First-principles data

Crystal, Space group, Theory, Result
Al4 As3 P1, P-4m2, GFN1-xTB (tight binding), conventional cell volume (8 atoms) 172.5 Å³
Au1 In2 Pd3, Amm2, r2SCAN+SOC, conventional cell volume 203.5 Å³; number of atoms in the cell 12; volume per atom 16.96 Å³